Simulation summary

Compound; Space group; Case; Method; Theoretical smallest direct gap [eV]
Sn3O4; P21/c; -1% uniaxial strain along [001]; HSE12s; 2.678